Simulation summary

| Formula | Symmetry | Functional | Result |
|---|---|---|---|
| SrN₆ | Fddd, no. 70 | DFT-r2SCAN | cell volume V 835.0 Å³; number of atoms in the cell 56 |
| CaMg6La | P-6m2 | DFT-r2SCAN | cell volume V (8 atoms) 219.0 Å³ |